Crystal & Space group & Method & Result \\
\hline
palladium bismuth arsenide Pd$_{4}$BiAs & C2/c & r2SCAN & maximum ρλ over the transport axes 24.6 ×10⁻¹⁶ Ω m² \\
lanthanum iridium silicide La$_{3}$Ir$_{3}$Si$_{2}$ & Pnma & r2SCAN & maximum ρλ over the transport axes 77.4 ×10⁻¹⁶ Ω m² \\
Ru$_3$NdB$_2$ & P6/mmm, #191 & r2SCAN & maximum ρλ over the transport axes 12.5 ×10⁻¹⁶ Ω m² \\
lanthanum scandium zirconium oxide La$_{2}$ScZrO & P4/mmm & r2SCAN & maximum ρλ over the transport axes 28.3 ×10⁻¹⁶ Ω m² \\
strontium iridium copper arsenide Sr$_{2}$Ir$_{3}$CuAs$_{4}$ & P-4m2 & r2SCAN & maximum ρλ over the transport axes 42.5 ×10⁻¹⁶ Ω m² \\
HfZrCSe & P6$_{3}$mc & r2SCAN & maximum ρλ over the transport axes 54.7 ×10⁻¹⁶ Ω m² \\
La-Rh-Sn compound La$_{3}$Rh$_{8}$Sn & R3m & r2SCAN & maximum ρλ over the transport axes 22.2 ×10⁻¹⁶ Ω m² \\
yttrium iridium zinc germanide Y$_{2}$Ir$_{4}$ZnGe$_{3}$ & P-4m2 & r2SCAN & maximum ρλ over the transport axes 18.2 ×10⁻¹⁶ Ω m² \\
niobium cobalt arsenide NbCoAs & Pnma & r2SCAN & maximum ρλ over the transport axes 31.3 ×10⁻¹⁶ Ω m²; degree of spin polarization of the current 41 % \\
SrCaGa2Al2 & P-3m1 & r2SCAN & maximum ρλ over the transport axes 57.5 ×10⁻¹⁶ Ω m²; degree of spin polarization of the current 45 % \\
calcium palladium antimonide Ca$_{3}$Pd$_{2}$Sb$_{3}$ & Cmcm & r2SCAN & maximum ρλ over the transport axes 57.9 ×10⁻¹⁶ Ω m² \\
La6ScIn2 & C2/m & r2SCAN & maximum ρλ over the transport axes 52.9 ×10⁻¹⁶ Ω m² \\
Ta3W2Fe & P4/mmm & r2SCAN & maximum ρλ over the transport axes 19.4 ×10⁻¹⁶ Ω m² \\
lanthanum ruthenium tin nitride La$_{2}$Ru$_{2}$Sn$_{2}$N & C2/m & r2SCAN & maximum ρλ over the transport axes 63.3 ×10⁻¹⁶ Ω m² \\
CrNbSe$_{4}$S & P2$_{1}$/m & r²SCAN+rVV10 & maximum ρλ over the transport axes 317 ×10⁻¹⁶ Ω m²; degree of spin polarization of the current 22 % \\
scandium niobium carbide ScNbC$_{2}$ & P6$_{3}$/mmc & r2SCAN & maximum ρλ over the transport axes 28.7 ×10⁻¹⁶ Ω m² \\
AuSn$_{4}$Te$_{2}$Se & P2/m & r²SCAN+rVV10 & maximum ρλ over the transport axes 20.1 ×10⁻¹⁶ Ω m² \\
Ti-Zn compound TiZn$_{12}$ & I4/mmm & r2SCAN & maximum ρλ over the transport axes 29.2 ×10⁻¹⁶ Ω m² \\
Hf-Mn-Zn compound Hf$_{3}$Mn$_{2}$Zn & P4/mmm & r2SCAN & maximum ρλ over the transport axes 32.8 ×10⁻¹⁶ Ω m²; degree of spin polarization of the current 8 % \\
yttrium rhodium silver boride Y$_{2}$Rh$_{5}$AgB$_{2}$ & P4/mbm & r2SCAN & maximum ρλ over the transport axes 30.5 ×10⁻¹⁶ Ω m² \\
AgAuZn & Cm & r2SCAN & maximum ρλ over the transport axes 9.92 ×10⁻¹⁶ Ω m² \\
V2NiGa & Immm & r2SCAN & maximum ρλ over the transport axes 34.8 ×10⁻¹⁶ Ω m² \\
calcium copper germanide CaCu$_{6}$Ge$_{2}$ & P4/mmm & r2SCAN & maximum ρλ over the transport axes 17.4 ×10⁻¹⁶ Ω m² \\
Ca-Rh-Pd-Ga compound CaRhPdGa$_{2}$ & I-4m2 & r2SCAN & maximum ρλ over the transport axes 16.7 ×10⁻¹⁶ Ω m² \\